Ca₄SbBr₅ in C2/m, #12
functional: r²SCAN+rVV10
magnetic moment per formula unit: 0.00 μB

Sc4Ir2In5 in Pbam
functional: r²SCAN
magnetic moment per formula unit: 0.00 μB

Hg₂TaNbH₂S₄ in P6̄m2, #187
functional: r²SCAN+rVV10
magnetic moment per formula unit: 0.00 μB

Mn₃Co₄Ge in P4/mmm, #123
functional: PBEsol
magnetic moment per formula unit: 13.03 μB

WO2Cl2·H2O in Pmn21
functional: r²SCAN+rVV10
magnetic moment per formula unit: 0.00 μB

Sr2RuAlO6 in Fm-3m
functional: BEEF-vdW
remark: not the ground state
magnetic moment per formula unit: 2.96 μB

VSi2I6 in C2/m
functional: rVV10
remark: another spin order may be lower
magnetic moment per formula unit: 3.00 μB

CoNiIr₄ in P4/mmm, #123
functional: HSE06
remark: another spin order may be lower
magnetic moment per formula unit: 2.66 μB